Simulation summary

monoclinic Ba5Bi5Sn2 in C2/m
functional: r²SCAN+rVV10
states at the Fermi level per eV per atom of its element (Ba 5d): 0.25
states at the Fermi level per eV per atom of its element (Sn 5s): 0.097
states at the Fermi level per eV per atom of its element (Sn 5p): 0.39
states at the Fermi level per eV per atom of its element (Bi 6s): 0.032
states at the Fermi level per eV per atom of its element (Bi 6p): 0.23